1. monoclinic ScI2Cl [C2/m]: r2SCAN+rVV10 nearest neighbours (Sc–Cl) 2.50 Å, nearest neighbours (Sc–I) 2.87 Å
2. rhombohedral B6C [R-3m], conduction electrons: r2SCAN + SOC (remark: The undoped crystal's own electrons and holes change the coefficient by 10 μV/K or more up to 10²⁰ per cm³ at 300 K, up to 10²⁰ at 600 K and up to 10²¹ at 900 K, and the second set's often at heavier doping and lower temperature too. Those values, of which some even have their sign reversed, hang on the overlap, and on giving electrons and holes the same relaxation time. r2SCAN can close a real gap) Seebeck coefficient at 600 K (doping 1e+18 per cm³) 45 μV/K, Seebeck coefficient at 600 K (doping 1e+19 per cm³) 44 μV/K, Seebeck coefficient at 600 K (doping 1e+20 per cm³) 38 μV/K, Seebeck coefficient at 600 K (doping 1e+21 per cm³) -26 μV/K